First-principles data

Crystal & Space group & Functional & Result \\
\hline
Cd$_{2}$PCl & I$\bar{4}$2d, No. 122 & r2SCAN & cell volume V (Z = 4) 445.9 Å³ \\
Zn$_{3}$SSe$_{2}$ & Cmc2$_{1}$, No. 36 & r2SCAN & cell volume (24 atoms) 519.2 Å³ \\
VZrTe$_{4}$ & C2/m, No. 12 & r²SCAN+rVV10 & volume of the conventional unit cell 341.5 Å³; number of atoms in the cell 12; volume per atom 28.46 Å³ \\
SnSr$_{6}$O$_{8}$ & Fm$\bar{3}$m, No. 225 & r2SCAN & volume of the conventional unit cell 1041 Å³; number of formula units Z 4 \\
Sn$_{2}$Li$_{2}$Y & P4/nmm, No. 129 & HSE06 & unit cell volume (10 atoms) 216.5 Å³ \\
MgZr$_{2}$ScN & P4/mmm, No. 123 & LDA & cell volume V (5 atoms) 87.26 Å³; volume per atom 17.45 Å³ \\
GaMg$_{4}$LiO$_{6}$ & C2/m, No. 12 & HSE06 & unit cell volume (72 atoms) 655.2 Å³ \\
SnAg$_{2}$TeO$_{6}$ & R3, No. 146 & r2SCAN & volume of the conventional unit cell (hexagonal axes) 415.7 Å³; number of formula units Z 3 \\
WHfB$_{2}$ & Amm2, No. 38 & PET-OMat-S (machine-learned potential) & conventional cell volume (Z = 2) 92.11 Å³ \\
BiSnAg & F$\bar{4}$3m, No. 216 & PET-OMAD-S (machine-learned potential) & unit cell volume 319.5 Å³; number of formula units Z 4; volume per atom 26.62 Å³ \\
Na2HfI6 & R-3 & HSE06+D3 & cell volume V (hexagonal axes) 1056 Å³; number of atoms in the cell 27 \\
ZnOsCs$_{2}$C$_{6}$N$_{6}$ & Fm$\bar{3}$m, No. 225 & LDA & cell volume (Z = 4) 1143 Å³ \\
Ag$_{2}$TeI$_{6}$ & P$\bar{3}$1m, No. 162 & r²SCAN+rVV10 & cell volume (9 atoms) 323.2 Å³; volume per atom 35.91 Å³ \\
Zn$_{2}$MgCd$_{3}$O$_{6}$ & P31m, No. 157 & r2SCAN & unit cell volume 167.3 Å³; number of atoms in the cell 12; volume per atom 13.94 Å³ \\
Sc2ZnSi2 & P4/mbm & PBE & volume of the unit cell (10 atoms) 173.5 Å³ \\
PdPt$_{6}$Fe & P4/mmm, No. 123 & MACE-MPA-0 (machine-learned potential) & volume of the conventional unit cell 121.8 Å³; number of atoms in the cell 8 \\